Computed values

| crystal | symmetry | system | functional | remark | result |
|---|---|---|---|---|---|
| YLa<sub>4</sub>Te<sub>7</sub> | Cm | (001) surface | RPBE | - | RPBE ΔE<sub>ads</sub>(*H) -0.17 eV; OH adsorption energy (RPBE) -1.52 eV; ΔE_H* − ΔE_OH* from RPBE 1.36 eV |
| In<sub>2</sub>Pt<sub>9</sub>Fe | P4/mmm | - | r2SCAN meta-GGA | - | electric field gradient asymmetry η at the iron nucleus 0.00; principal EFG component V<sub>zz</sub> at the In site 0.94 ×10²¹ V/m²; electric field gradient asymmetry η at the indium nucleus 0.00; unsigned quadrupole coupling constant (QCC) of In 17.6 MHz; highest In NQR frequency 2.93 MHz |
| NiTi on top of amorphous HfSiO<sub>4</sub> | - | - | r2SCAN meta-GGA | a learned potential made the glass; this method failed a lab check: effective work function on HfO₂ | metal gate effective work function 3.963 eV |
| Al<sub>5</sub>Co<sub>6</sub>Ge | Cmmm | - | GGA-PBEsol | - | lowest optical phonon frequency at Γ (imaginary shown as negative) 146.6 cm⁻¹ |
| AlInZnSe<sub>4</sub> | I-4 | - | r²SCAN+rVV10 | - | second-order elastic constant C<sub>16</sub> -1.6 GPa |
| CsH<sub>2</sub>PO<sub>3</sub> | P2<sub>1</sub>/c | - | r²SCAN shifted to the HSE06 gap | - | refractive index at 589 nm for light polarized along b 1.53; n(589 nm) at 15° from the a axis 1.55; principal refractive index at 589 nm (axis inclined 30° to c) 1.57 |
| Cu<sub>2</sub>SiSe<sub>3</sub> | Cmc2<sub>1</sub> | for T = 600 K | r2SCAN meta-GGA | - | heat-carrier mean free path (median) 73 nm; median phonon group velocity (heat-carrying modes) 2.2 km s⁻¹; median lifetime of heat-carrying phonons 25 ps |
| OsTb<sub>3</sub>O<sub>7</sub> | Cmcm | - | r²SCAN shifted to the HSE06 gap | - | static refractive index n(0) 2.21; high-frequency dielectric constant 4.88; real part of the complex refractive index at 589 nm 2.34; optical anisotropy Δn in the long-wavelength limit 0.116; birefringence at 589 nm 0.234; photon energy at which the direct absorption coefficient reaches 1 μm⁻¹ 2.66 eV |
| Sr2Cu3O5 | Immm | - | GGA-PBEsol | - | V/N 12.2 Å3/atom |
| BiAs<sub>3</sub> | R-3m | - | r²SCAN+rVV10 | - | ε<sub>1</sub> at 633 nm 6.7; ε<sub>2</sub> at 633 nm 22 |
| Al<sub>3</sub>CoRu<sub>2</sub> | P4/nmm | (100) surface, slab thickness = 4.1 Å | PBEsol+SOC | - | specific surface energy 2.59 J m-2 |
| ZrNbN3 | R3c | - | HSE06 hybrid DFT | - | computed E<sub>g</sub>^dir 2.42 eV |
| MgCrO4 | C2/m | - | r2SCAN meta-GGA | - | distance to the convex hull 14 meV atom⁻¹; cohesion energy 5.02 eV/atom; D<sub>calc</sub> 3.15 g cm⁻³ |
| AlZnAu<sub>2</sub>Ba | I-4m2 | - | r2SCAN meta-GGA | - | colour parameter L* 84; a* coordinate in CIELAB color space 1; b* 0.00; CIE 1976 a,b chroma 1 |
| ordered NaLiMg<sub>0.5</sub>Zn<sub>0.5</sub>Te<sub>2</sub> | Cm | +2.4% [010] uniaxial strain | HSE06 hybrid DFT | - | V/N 27.6 Å3/atom |
| AuCoTe<sub>4</sub> | C2/m | - | r²SCAN+rVV10 | - | d<sub>NN</sub>(Co–Te) 2.53 Å; d<sub>NN</sub>(Au–Te) 2.70 Å |
| Ag2BeGeS4 | I-4 | at 300 K | r2SCAN meta-GGA | - | heat-carrier mean free path (median) 13 nm; median phonon group velocity (heat-carrying modes) 1.6 km s⁻¹; median lifetime of heat-carrying phonons 7.8 ps |
| RbSrInCl6 | P-31c | - | r²SCAN+rVV10 | - | unsigned quadrupole coupling constant (QCC) of Sr 23.6 MHz; highest Sr NQR frequency 3.93 MHz; principal EFG component V<sub>zz</sub> at the In site -0.35 ×10²¹ V/m²; electric field gradient asymmetry η at the indium nucleus 0.00; unsigned quadrupole coupling constant (QCC) of In 6.50 MHz; highest In NQR frequency 1.08 MHz |
| GaTaO2 | Cmmm | no spin | r2SCAN meta-GGA | - | V/N 15.6 Å3/atom |
| ordered Sc<sub>4</sub>ZrZn<sub>0.5</sub>Hg<sub>0.5</sub> | I4/mmm | +1% [110] uniaxial strain | GGA-PBEsol | - | lowest optical phonon frequency at Γ (imaginary shown as negative) 60.15 cm⁻¹ |
| Fm-3m K2S(110) on P42/ncm AuBr(001) | - | - | r²SCAN+rVV10 | - | W<sub>sep</sub> 0.249 J m-2; closest atomic contact across the interface 3.11 Å; interface dipole -0.915 eV |
| Mg<sub>3</sub>Li<sub>2</sub>Ge<sub>2</sub>Se<sub>8</sub> | P-4 | - | r2SCAN meta-GGA | - | D<sub>calc</sub> 3.81 g cm⁻³; energy above the convex hull of competing phases 31 meV atom⁻¹; cohesion energy 3.41 eV/atom |
| BiGa<sub>2</sub>AlB<sub>4</sub>O<sub>12</sub> | C2 | neutral vacant Ga site, gallium-rich environment | r2SCAN meta-GGA | - | unrelaxed E<sub>form</sub> 11.38 eV; net magnetic moment change Δμ 1 Bohr magnetons |
| G-Ce<sub>2</sub>Si<sub>2</sub>O<sub>7</sub> | - | - | r²SCAN+U and HSE06 | - | strongest IR peak position 919 cm⁻¹; infrared intensity I<sub>IR</sub> of the strongest IR-active phonon 1151 km/mol; total integrated IR intensity 8808 km/mol; maximum polar LO phonon wavenumber 1131 cm⁻¹ |